Cu2HgSSiTe3 in Cm, no. 8 | r²SCAN+rVV10 | conventional cell volume (Z = 2): 403.8 Å³